Calculated properties

Q: What does SevenNet-l3i5 (machine-learned potential) give for Mg₅Pd₄Sn (P4/mmm, No. 123)?
A: The volume of the conventional unit cell is 176.7 Å³ and the number of atoms in the cell is 10.

Q: What does r²SCAN+D3(BJ) give for GeO₄Sn (C2/m, No. 12)?
A: The volume of the conventional unit cell is 313.2 Å³ and the number of formula units Z is 4.

Q: What does PET-OMat-S+D3(BJ) (machine-learned potential) give for AlAs₂Ga (P4̄m2, No. 115)?
A: The volume of the conventional unit cell is 182.8 Å³ and the number of formula units Z is 2.

Task: estimate the r²SCAN result for Cu₂O₅Zr (P1̄, No. 2).
Answer: volume of the conventional unit cell (Z = 2) 184.6 Å³

Task: estimate the r²SCAN+rVV10 result for RbGdP2S6 (P-1).
Answer: volume of the conventional unit cell 483.8 Å³ and number of formula units Z 2

Task: estimate the r²SCAN+rVV10 result for potassium hexafluoroarsenate (C2/m, No. 12).
Answer: volume of the conventional unit cell 229.5 Å³ and number of formula units Z 2

Task: estimate the r²SCAN+U result for Co₃Cs₂F₁₂Sc (P1̄, No. 2).
Answer: volume of the conventional unit cell 290.0 Å³ and number of atoms in the cell 18

Task: estimate the Stillinger-Weber (force field) result for Cd₆S₃SeTe₂ (P31m, No. 157).
Answer: volume of the conventional unit cell 337.5 Å³, number of formula units Z 1 and volume per atom 28.12 Å³